Simulation summary

GdCuSnTe3 [Cmcm, #63] by r²SCAN+rVV10 -> gadolinium 5d occupation number per atom 2.1, gadolinium 4f occupation number per atom 7.1, barycentre of the filled part of the Gd 4f band referenced to the valence band edge Ev -5.46 eV, copper 3d occupation number per atom 9.8, barycentre of the filled part of the Cu 3d band referenced to the valence band edge Ev -2.30 eV, tin 5s occupation number per atom 1.9
HfNb2C3 [P-3m1, #164] by DFT-r2SCAN -> hafnium 5d occupation number per atom 2.8, niobium 4d occupation number per atom 3.8, carbon 2p occupation number per atom 3.3, carbon 2p band centre (filled states only, Fermi level at zero) -4.14 eV